DFT results

Q: What does PET-OMat-S (machine-learned potential) give for GeIn₄Sb₂Se (Fmm2, #42)?
A: The unit cell volume (32 atoms) is 1082 Å³ and the volume per atom is 33.81 Å³.

Task: estimate the r2SCAN+D4 result for O₅TeW (C2, #5).
Answer: unit-cell volume 380.2 Å³ and number of atoms in the cell 28

Q: What does r²SCAN give for Ga₂HfTi₃ (P3̄m1, #164)?
A: The cell volume is 100.5 Å³, the number of atoms in the cell is 6 and the volume per atom is 16.75 Å³.

Q: What does MACE-MPA-0 (machine-learned potential) give for AlAs₈Ga₄In₃ (R3m, #160)?
A: The conventional cell volume (hexagonal axes) is 1246 Å³, the number of formula units Z is 3 and the volume per atom is 25.96 Å³.

Task: estimate the PBEsol result for CuO₃Ta (R3̄c, #167).
Answer: cell volume (hexagonal axes) 328.6 Å³ and number of formula units Z 6

Task: estimate the r²SCAN result for Cu2InGaO4 (Imm2).
Answer: cell volume 395.0 Å³ and number of formula units Z 4

Q: What does LDA give for Al₂GaN₅Sc₂ (R3̄m, #166)?
A: The cell volume (hexagonal axes) is 283.5 Å³ and the number of atoms in the cell is 30.

Task: estimate the PBE+D3(BJ) result for Al₂AsB₂N₃ (Pmm2, #25).
Answer: cell volume V (Z = 1) 106.4 Å³